Q: What does r2SCAN with HSE06 band edges give for interstitial O in Y6SeO12 (R-3)?
A: The zero phonon line (hole capture at charge -2) is 2.02 eV.

Q: What does r2SCAN with HSE06 band edges give for In at the Zn position in Ruddlesden-Popper F₇K₃Zn₂?
A: The zero phonon line (hole capture at charge -1) is 4.69 eV, the relaxation energy (hole capture at charge -1) is 2.32 eV, the emission peak if radiative (hole capture at charge -1) is 2.37 eV and the emission width at 300 K (hole capture at charge -1) is 0.87 eV.

Q: What does r2SCAN with HSE06 band edges give for Al vacancy in Ba3Al4O9 (P-1) (site 2i at 0.41 0.18 0.81) (remark: further charges may be stable)?
A: The zero phonon line (electron capture at charge -2) is 2.96 eV, the relaxation energy (electron capture at charge -2) is 0.86 eV, the mean phonon energy (electron capture at charge -2) is 60 meV, the lower bound on the Huang Rhys factor (electron capture at charge -2) is 14.3, the classical barrier to nonradiative capture (electron capture at charge -2) is 1.27 eV and the emission peak if radiative (electron capture at charge -2) is 2.10 eV.

Q: What does r2SCAN+rVV10 with HSE06 band edges give for Ni at the Ge position in GeS₂ (P4₂/nmc) (remark: further charges may be stable)?
A: The zero phonon line (electron capture at charge 0) is 1.22 eV, the relaxation energy (electron capture at charge 0) is 0.27 eV, the mean phonon energy (electron capture at charge 0) is 30 meV, the lower bound on the Huang Rhys factor (electron capture at charge 0) is 9.1, the classical barrier to nonradiative capture (electron capture at charge 0) is 0.84 eV and the emission peak if radiative (electron capture at charge 0) is 0.95 eV.

Task: estimate the r2SCAN with HSE06 band edges result for an As-site vacancy in AsGaSZn (R3m) (remark: further charges may be stable).
Answer: zero phonon line (electron capture at charge 0) 1.14 eV, relaxation energy (electron capture at charge 0) 0.37 eV, mean phonon energy (electron capture at charge 0) 22 meV, lower bound on the Huang Rhys factor (electron capture at charge 0) 16.9, classical barrier to nonradiative capture (electron capture at charge 0) 0.40 eV and emission peak if radiative (electron capture at charge 0) 0.77 eV

Q: What does HSE06 give for a Zn-site vacancy in ordered ZnSe₀.₂₅S₀.₇₅ (P4̄3m) (remark: further charges may be stable)?
A: The zero phonon line (electron capture at charge -1) is 2.06 eV, the relaxation energy (electron capture at charge -1) is 0.38 eV, the mean phonon energy (electron capture at charge -1) is 24 meV, the lower bound on the Huang Rhys factor (electron capture at charge -1) is 15.7, the classical barrier to nonradiative capture (electron capture at charge -1) is 1.88 eV and the emission peak if radiative (electron capture at charge -1) is 1.68 eV.

Task: estimate the HSE06 result for Se vacancy in 2H-WSe2 (P63/mmc).
Answer: zero phonon line (hole capture at charge -1) 1.20 eV, relaxation energy (hole capture at charge -1) 0.13 eV, mean phonon energy (hole capture at charge -1) 17 meV, lower bound on the Huang Rhys factor (hole capture at charge -1) 7.2, classical barrier to nonradiative capture (hole capture at charge -1) 2.31 eV and emission peak if radiative (hole capture at charge -1) 1.08 eV

Q: What does r2SCAN with HSE06 band edges give for Mg vacancy in La2MgTiO6 (P21/c)?
A: The zero phonon line (electron capture at charge +2) is 3.66 eV.

Q: What does r2SCAN with HSE06 band edges give for Zr on W's site in Zr2WO4(PO4)2 (Pbcn)?
A: The zero phonon line (electron capture at charge -1) is 3.18 eV, the relaxation energy (electron capture at charge -1) is 1.44 eV, the mean phonon energy (electron capture at charge -1) is 64 meV, the lower bound on the Huang Rhys factor (electron capture at charge -1) is 22.5, the classical barrier to nonradiative capture (electron capture at charge -1) is 0.53 eV and the emission peak if radiative (electron capture at charge -1) is 1.75 eV.

Q: What does r2SCAN with HSE06 band edges give for interstitial Ca in CaB4S7 (Pmn21)?
A: The zero phonon line (hole capture at charge +1) is 2.81 eV, the relaxation energy (hole capture at charge +1) is 0.20 eV, the mean phonon energy (hole capture at charge +1) is 44 meV, the lower bound on the Huang Rhys factor (hole capture at charge +1) is 4.6, the classical barrier to nonradiative capture (hole capture at charge +1) is 8.44 eV and the emission peak if radiative (hole capture at charge +1) is 2.61 eV.

Task: estimate the r2SCAN with HSE06 band edges result for a Si-site vacancy in BaP₁₀Si₇ (P1) (1a site at (0.49, 0.64, 0.52)) (remark: further charges may be stable).
Answer: zero phonon line (hole capture at charge -2) 0.85 eV, relaxation energy (hole capture at charge -2) 0.20 eV, mean phonon energy (hole capture at charge -2) 35 meV, lower bound on the Huang Rhys factor (hole capture at charge -2) 5.8, classical barrier to nonradiative capture (hole capture at charge -2) 0.52 eV and emission peak if radiative (hole capture at charge -2) 0.65 eV

Q: What does r2SCAN+rVV10 with HSE06 band edges give for a Se-site vacancy in AsIn₃Se₆ (P1̄) (site multiplicity 2, Wyckoff letter i, coordinates 0.26, 0.95, 0.09) (remark: further charges may be stable)?
A: The zero phonon line (electron capture at charge +1) is 1.06 eV, the relaxation energy (electron capture at charge +1) is 0.55 eV, the mean phonon energy (electron capture at charge +1) is 14 meV, the lower bound on the Huang Rhys factor (electron capture at charge +1) is 40.2, the classical barrier to nonradiative capture (electron capture at charge +1) is 0.12 eV and the emission peak if radiative (electron capture at charge +1) is 0.51 eV.

Q: What does r2SCAN with HSE06 band edges give for an In-site vacancy in ordered In₀.₇₅Al₀.₂₅P (P4̄3m)?
A: The zero phonon line (electron capture at charge -1) is 1.04 eV, the relaxation energy (electron capture at charge -1) is 0.19 eV, the mean phonon energy (electron capture at charge -1) is 26 meV and the emission peak if radiative (electron capture at charge -1) is 0.85 eV.

Q: What does r2SCAN with HSE06 band edges give for N at the O position in Ca₂O₄Sn (Imma) (Wyckoff site 8h, x = 0, y = 0.04, z = 0.25)?
A: The zero phonon line (hole capture at charge -1) is 2.31 eV, the relaxation energy (hole capture at charge -1) is 0.96 eV, the mean phonon energy (hole capture at charge -1) is 53 meV, the lower bound on the Huang Rhys factor (hole capture at charge -1) is 18.1, the classical barrier to nonradiative capture (hole capture at charge -1) is 0.48 eV and the emission peak if radiative (hole capture at charge -1) is 1.35 eV.

Task: estimate the r2SCAN with HSE06 band edges result for a H-site vacancy in H₃LiO₅S (Pna2₁) (4a site at (0.01, 0.18, 0.48)) (remark: further charges may be stable).
Answer: zero phonon line (electron capture at charge 0) 5.29 eV, relaxation energy (electron capture at charge 0) 1.97 eV, mean phonon energy (electron capture at charge 0) 184 meV, classical barrier to nonradiative capture (electron capture at charge 0) 1.41 eV, emission peak if radiative (electron capture at charge 0) 3.33 eV and emission width at 300 K (electron capture at charge 0) 1.42 eV

Task: estimate the HSE06 result for Al on C's site in 3C-SiC (F-43m) (remark: further charges may be stable).
Answer: zero phonon line (hole capture at charge -1) 1.83 eV, relaxation energy (hole capture at charge -1) 0.35 eV, mean phonon energy (hole capture at charge -1) 77 meV, lower bound on the Huang Rhys factor (hole capture at charge -1) 4.6, classical barrier to nonradiative capture (hole capture at charge -1) 1.53 eV and emission peak if radiative (hole capture at charge -1) 1.47 eV